Computed values

Formula  Space group  Theory  Result
Ti4Cr9  R-3m  DFT (r2SCAN)  unit cell volume (hexagonal axes, 39 atoms) 516.0 Å³
Na5TlF6  C2/m  DFT (r2SCAN)  unit cell volume (24 atoms) 333.6 Å³; volume per atom 13.90 Å³
Rb4Ag3O2  P321  r2SCAN+rVV10  unit cell volume (Z = 1) 243.5 Å³; volume per atom 27.06 Å³
V5Mo3  P4/mmm  DFT (r2SCAN)  unit cell volume (8 atoms) 112.6 Å³
ZrNb2C2  Immm  r2SCAN+SOC  unit cell volume 141.6 Å³; number of atoms in the cell 10
KCdPO4  Cc  DFT (r2SCAN)  unit cell volume 447.4 Å³; number of atoms in the cell 28; volume per atom 15.98 Å³
Zr2Pt2S2Te5Se  Cm  hybrid DFT (HSE06)  unit cell volume 650.1 Å³; number of atoms in the cell 24
Ge3HfO8  Cmmm  DFT-PBEsol  unit cell volume 245.1 Å³; number of atoms in the cell 24
3C-silicon carbide  F-43m  DFT (r2SCAN)  unit cell volume 82.64 Å³; number of formula units Z 4; volume per atom 10.33 Å³
V8Mo  I4/mmm  DFT-PBEsol  unit cell volume 237.3 Å³; number of formula units Z 2; volume per atom 13.19 Å³
HfZr3N4  P4/mmm  DFT-PBEsol  unit cell volume (8 atoms) 93.58 Å³; volume per atom 11.70 Å³
BVO4  I-4  LDA+U  unit cell volume (Z = 2) 158.7 Å³
Ga4P2AsSb  P3m1  DFT (r2SCAN)  unit cell volume 183.2 Å³; number of formula units Z 1; volume per atom 22.90 Å³
Rb2Pd  Fm-3m  DFT (r2SCAN)  unit cell volume (12 atoms) 530.5 Å³
HfW2VC4  P4/mmm  PET-MAD-S 1.6 (machine-learned potential)  unit cell volume (Z = 1) 83.60 Å³
Y2CoNiSe6  R-3  AM05  unit cell volume (hexagonal axes, 30 atoms) 569.6 Å³